Calculated properties

Calculations on YIn2AlS6 in C2/c (at 600 K) with r2SCAN+rVV10 yield a 50% quantile of the κL-weighted phonon frequency distribution of 31 cm⁻¹ and a 90% quantile of the κL-weighted phonon frequency distribution of 114 cm⁻¹.
With r2SCAN+rVV10, we obtain for C13H14BrNO4 in C2 an electron mass parallel to the a-axis of 23 m0.